First-principles data

Pd6 Sb1 Te2 (space group No. 107)
functional: PET-OMat-S (machine-learned potential)
volume of the unit cell (Z = 2): 351.9 Å³
volume per atom: 19.55 Å³

Ag1 Co1 F6 (space group No. 2)
functional: DFT-r2SCAN
unit cell volume: 105.0 Å³
number of formula units Z: 1

B6 Co15 Ni8 (space group No. 225)
functional: DFT-PBE
unit cell volume: 1130 Å³
number of atoms in the cell: 116

NaCl-type cerium(III) nitride
functional: DFT-HSE06
cell volume: 139.2 Å³
number of atoms in the cell: 8
volume per atom: 17.40 Å³

Cu2 Ge1 Mg1 Se4 (space group No. 121)
functional: DFT-r2SCAN
unit-cell volume: 361.8 Å³
number of atoms in the cell: 16

As1 Cu1 Pd2 (space group No. 225)
functional: PET-OMat-S (machine-learned potential)
volume of the unit cell (16 atoms): 236.1 Å³
volume per atom: 14.76 Å³

Mn(BF4)F (space group Cmc21)
functional: r2SCAN+U
cell volume: 417.2 Å³
number of atoms in the cell: 28

lanthanum orthoniobate (LaNbO<sub>4</sub>) (space group No. 36)
functional: r2SCANh
unit cell volume (24 atoms): 326.2 Å³

Hf4 S1 Se7 (space group No. 6)
functional: HSE06+D3(BJ)
unit cell volume: 284.8 Å³
number of formula units Z: 1

Li2CdGe (space group Fm-3m)
functional: DFT-r2SCAN
unit cell volume (Z = 4): 259.5 Å³

Cr3 Cu1 Ir2 Zr6 (space group No. 65)
functional: SevenNet-0 (machine-learned potential)
unit-cell volume (24 atoms): 419.1 Å³

Ga4 Pd7 Sm3 (space group No. 12)
functional: DFT-r2SCAN
unit cell volume: 509.0 Å³
number of atoms in the cell: 28

C1 K1 N1 O1 (space group No. 160)
functional: vdW-DF2
cell volume V (hexagonal axes, Z = 3): 239.4 Å³

Bi2 Cs1 Pt2 (space group No. 139)
functional: r2SCAN+rVV10
unit-cell volume (Z = 2): 303.2 Å³

Co2SeS (space group P2)
functional: r2SCAN+rVV10
volume of the conventional unit cell (4 atoms): 70.08 Å³

Cu1 Pd6 (space group No. 148)
functional: AM05
unit cell volume (hexagonal axes): 296.0 Å³
number of atoms in the cell: 21